{"formula": "Na2CuGe2O6", "sg": "P21/c", "xc": "PBE+U+D3(BJ)", "remark": "another spin order may be lower", "magnetic moment [μB per formula unit]": 1.00}
{"formula": "Nb2RuIrO8", "sg": "Imm2", "xc": "PBEsol", "remark": "another spin order may be lower", "magnetic moment per formula unit [μB]": 0.89}
{"formula": "ThFe5", "sg": "P6/mmm", "xc": "r²SCAN", "net moment [μB/formula unit]": 11.6}
{"formula": "NaPu4Br10", "sg": "I4/m", "xc": "r2SCAN+U", "total magnetic moment [μB per formula unit]": 23.00}
{"formula": "Sr3Cu2O4Cl2", "sg": "I4/mmm", "xc": "r2SCAN+U", "net magnetic moment [μB/formula unit]": 0.00}
{"formula": "FeRh3Zn2", "sg": "P4/mmm", "xc": "r²SCAN", "magnetic moment per formula unit [μB]": 0.00}
{"formula": "NpPd3Be2", "sg": "P6/mmm", "xc": "PBE", "total spin moment per formula unit [μB]": 4.31}
{"formula": "TlF", "sg": "Cmcm", "xc": "PBE", "magnetic moment per formula unit [μB]": 0.00}
{"formula": "Fr2MoOBr5", "sg": "I4mm", "xc": "HSE06", "remark": "another spin order may be lower", "total moment μ_tot [μB per formula unit]": 1.00}
{"formula": "Zr2SnB2", "sg": "P-6m2", "xc": "r²SCAN", "total moment μ_tot [μB per formula unit]": 0.00}
{"formula": "Ca2VInAl2S8", "sg": "P-42m", "xc": "HSE06", "remark": "another spin order may be lower", "magnetic moment [μB/formula unit]": 2.00}
{"formula": "MnCl3", "sg": "C2/c", "xc": "r2SCAN+U", "total spin moment [μB per formula unit]": 4.0}
{"formula": "NaLiSe", "sg": "Pnma", "xc": "HSE06", "net moment m per formula unit [μB]": 0.00}
{"formula": "Pt3Ni", "sg": "I4/mmm", "xc": "HSE06", "remark": "doubtful: the cells may be in different spin or electronic states, so their differences needn't come from the stated change", "total spin moment [μB/formula unit]": 2.35}
{"formula": "ZnFeO2", "sg": "C2/m", "xc": "r2SCAN+U", "total spin moment per formula unit [μB]": 0.00}
{"formula": "NiBeAs", "sg": "F-43m", "xc": "r²SCAN", "magnetic moment [μB/formula unit]": 0.00}
{"formula": "Y3Ir2Si3", "sg": "Cmcm", "xc": "r²SCAN", "total moment μ_tot [μB per formula unit]": 0.00}
{"formula": "GdPdSb", "sg": "P6_3mc", "xc": "BEEF-vdW", "remark": "other calculations of this phase find no net moment", "net moment [μB/formula unit]": 7.00}
{"formula": "La2Pd12Si7", "sg": "P-3", "xc": "r²SCAN", "total magnetic moment per formula unit [μB]": 0.00}
{"formula": "La3HgO2", "sg": "Immm", "xc": "r²SCAN", "total spin moment per formula unit [μB]": 0.00}
{"formula": "ReNiOs", "sg": "Ama2", "xc": "r²SCAN", "magnetic moment [μB per formula unit]": 0.00}
{"formula": "Cu6TiSi2S9", "sg": "Imm2", "xc": "r²SCAN", "net magnetic moment [μB per formula unit]": 0.00}
{"formula": "Al5Si", "sg": "Cmmm", "xc": "r²SCAN", "magnetic moment per formula unit [μB]": 0.00}
{"formula": "Ti4GeSi3", "sg": "P2_1/m", "xc": "r²SCAN", "magnetic moment [μB/formula unit]": 0.00}
{"formula": "half-Heusler GdPtBi", "xc": "PBEsol", "remark": "other calculations of this phase find no net moment", "magnetic moment [μB per formula unit]": 7.01}
{"formula": "TaRu3Co2", "sg": "P-6m2", "xc": "r²SCAN", "remark": "another spin order may be lower", "magnetic moment [μB per formula unit]": 4.15}
{"formula": "Ta3Ni4Si4", "sg": "Immm", "xc": "PBE", "total spin moment [μB per formula unit]": 0.00}
{"formula": "MgSn2O5", "sg": "C2/c", "xc": "HSE06", "total spin moment [μB per formula unit]": 0.00}
{"formula": "LiCrTe2", "sg": "P-3m1", "xc": "HSE03", "remark": "other calculations of this phase find no net moment", "net magnetic moment [μB per formula unit]": 3.0}
{"formula": "Nb5Fe", "sg": "P4/mmm", "xc": "WC", "remark": "doubtful", "net moment m per formula unit [μB]": 0.42}
{"formula": "Tl2TeBr6", "sg": "P4/mnc", "xc": "PBE", "total moment μ_tot [μB per formula unit]": 0.00}
{"formula": "CrBrClF", "sg": "P-1", "xc": "r2SCAN+rVV10", "remark": "the magnetic order is undecided", "net moment [μB/formula unit]": 3.0}